First-principles data

crystal, space group, theory, directionally averaged coefficient of linear thermal expansion α_L at 300 K from r2SCAN+U [ppm/°C], mode-averaged Gruneisen parameter ⟨γ⟩ at T = 300 K calculated with r²SCAN+U, product of volumetric thermal expansion coefficient and isothermal bulk modulus at 300 K (r2SCAN+U) [MPa/K], lattice thermal expansion coefficient d(ln a)/dT at T = 300 K (r²SCAN+U) [ppm/°C], b-axis thermal expansion coefficient at 300 K (r2SCAN+U) [ppm/°C], "α_c (300 K, r²SCAN+U) [ppm/°C]"
NiCdF₆, "R3̄, No. 148", "r2SCAN+U, quasi-harmonic to first order", 16.5, 0.61, 1.66, 23.8, 23.8, 2.0